Simulation summary

CaRh₂PdB₂ (Cmmm) by r²SCAN -> density 7.79 g/cm^3, E_hull (compound itself excluded from the hull) 80 meV per atom, cohesion energy 5.49 eV per atom, density of states at the Fermi level 0.41 per eV per atom
RhTe6Cl3 (R-3c), gap: HSE06, wavelength: 589, thickness: 500 by r²SCAN+rVV10 with independent particles and HSE06's gap, where absorption reaches 1 per μm (remark: by direct transitions alone, 0.15 eV above the indirect gap) -> threshold energy hν for an absorption coefficient of 1 per micron 1.84 eV
CdMg₂N₂ (P3̄m1) by CHGNet 0.3.0+D3(BJ) (machine-learned potential) (remark: without LO-TO splitting) -> highest optical phonon frequency at Γ 451 cm⁻¹
ScZr₃Cl₄ (R3̄m) by HSE -> calculated smallest valence-to-conduction band separation at the same k-point 0.52 eV
CaMg₂Bi₂ (P3̄m1) by GW (G0W0@LDA) -> calculated E_gap 1.1 eV
NaNiRuO4 (P-1) by r²SCAN (remark: the magnetic order is undecided) -> net magnetic moment μ 0.0 μB per atom
AgAsSe (R-3m) by r²SCAN+rVV10 -> volume per atom 24 Å³ per atom
Gd₃Co₇Ir₂B₆ (Cmmm) by r²SCAN -> maximum magnetic moment on an individual atom 7.09 μB, spontaneous magnetization 1.09 T, absolute spin polarisation at the Fermi level 26 %
BaCaPb (Pnma) by HSE06 with spin-orbit coupling -> offset of the lowest direct bandgap above the fundamental bandgap (HSE06 hybrid functional with spin–orbit interaction) 0.06 eV, Eg(HSE06) − Eg(HSE06+SOC) 0.24 eV
AgAl (P3̄m1) by GGA-PBEsol -> density 6.859 g/cm^3, avg. NN distance rNN 2.728 Å, lattice constant a 2.920 Å, unit-cell parameter c 8.846 Å, average Ag-site bond length (12 nearest neighbors) 2.868 Å
Ca₂FeO₃I (P4/nmm) by r²SCAN+U+rVV10 -> exfoliation energy per unit area 16.6 meV/Å^2, E_exf (no vdW term) 3.1 meV/Å^2
AlB₃O₆ (C2/c) by r²SCAN+rVV10 -> volume per atom 9 Å³ per atom
YTiSn (P4/nmm) by r²SCAN -> elastic stiffness constant C44 43.36 GPa, Drude ħω_p (rms average over x, y and z) 2.394 eV, ab-plane unscreened plasma frequency 2.618 eV, bare c-axis plasma frequency ωp,c 1.866 eV, directionally averaged resistivity–mean free path product 22.86 10⁻¹⁶ Ω m², product of resistivity and electron mean free path in the ab plane 19.13 10⁻¹⁶ Ω m²
FeOBr (Pca2₁) by r²SCAN+U+rVV10 -> maximum magnetic moment on an individual atom 3.71 μB, spontaneous magnetization 0.00 T, energy change from FM to the most stable non-FM ordering -197 meV per magnetic atom
spinel CdRh₂O₄ by r²SCAN -> density 7.46 g/cm^3, E_hull (compound itself excluded from the hull) -52 meV per atom, cohesion energy 4.38 eV per atom
Te–Ga pair in 7 µm thick Si doped to 1.5 × 10¹⁵ cm⁻³ by drift-diffusion with capture rates from HSE06-corrected PBE levels and PBE couplings -> log10(J_dark) -21.7 A/cm²